First-principles data

PET-OMat-S+D3(BJ) (machine-learned potential) run on zinc blende cadmium selenide finished: ΔEf = -0.6 eV per atom [lab value: CdSe (hexagonal, P63mc): formation enthalpy = -136 kJ/mol]
GGA-PBEsol run on HfOsAs [No. 189] finished: ΔEf = -0.6 eV per atom
r²SCAN+D4 run on LiAuBr2 [No. 166] finished: ΔEf = -0.9 eV per atom
r²SCAN+rVV10 run on Li5GeN3 [No. 12] finished: ΔEf = -0.6 eV per atom